First-principles data

| formula | symmetry | theory | result |
|---|---|---|---|
| La2CSe | R-3m | r2SCAN | states at the Fermi level per eV per atom of its element (La 5d) 0.023; states at the Fermi level per eV per atom of its element (La 4f) 0.001; states at the Fermi level per eV per atom of its element (C 2p) 0.088; states at the Fermi level per eV per atom of its element (Se 4p) 0.009 |
| SrRhIrSn2 | P4/nmm | r2SCAN | states at the Fermi level per eV per atom of its element (Sr 4d) 0.37; states at the Fermi level per eV per atom of its element (Rh 4d) 0.62; states at the Fermi level per eV per atom of its element (Ir 5d) 0.28; states at the Fermi level per eV per atom of its element (Sn 5s) 0.046; states at the Fermi level per eV per atom of its element (Sn 5p) 0.41 |
| Hf2MnRu | P4/mmm | r2SCAN | states at the Fermi level per eV per atom of its element (Hf 5d) 0.40; states at the Fermi level per eV per atom of its element (Mn 3d) 1.06; states at the Fermi level per eV per atom of its element (Ru 4d) 0.27 |
| La6IrPt3 | P2_1/c | r2SCAN | states at the Fermi level per eV per atom of its element (La 5d) 0.98; states at the Fermi level per eV per atom of its element (La 4f) 0.096; states at the Fermi level per eV per atom of its element (Ir 5d) 0.13; states at the Fermi level per eV per atom of its element (Pt 5d) 0.095 |